{"compound": "Ba7AgBi2O2", "space_group": "I4/mmm", "method": "r²SCAN+rVV10", "EFG Vzz (O) [×10²¹ V/m²]": 2.79, "EFG asymmetry parameter η at the O site": 0.15, "absolute value of the nuclear quadrupole coupling constant of oxygen [MHz]": 1.73, "highest O NQR frequency [MHz]": 0.516}
{"compound": "SrZn2GaSi", "space_group": "Imm2", "method": "r²SCAN", "EFG Vzz (Sr) [×10²¹ V/m²]": 2.55, "EFG asymmetry parameter η at the Sr site": 0.14, "absolute value of the nuclear quadrupole coupling constant of strontium [MHz]": 18.8, "highest Sr NQR frequency [MHz]": 3.13, "EFG Vzz (Ga) [×10²¹ V/m²]": -5.83, "EFG asymmetry parameter η at the Ga site": 0.26}